Computed values

rhombohedral aluminum carbide [R-3m, no. 166] was studied in SevenNet-l3i5 (machine-learned potential), where its cell volume V (hexagonal axes, 21 atoms) equals 244.8 Å³.
Within MS2, B1 yttrium phosphide is found to have a unit-cell volume of 182.2 Å³ and a number of formula units Z of 4.
Ba2SrPbTe4 [P2/m] was studied in vdW-DF-cx, where its volume of the unit cell equals 311.0 Å³, its number of atoms in the cell equals 8 and its volume per atom equals 38.87 Å³.
Ba2B3S6F [P-6, no. 174] was studied in DFT-HSE06, where its volume of the conventional unit cell equals 333.8 Å³, its number of formula units Z equals 1 and its volume per atom equals 27.82 Å³.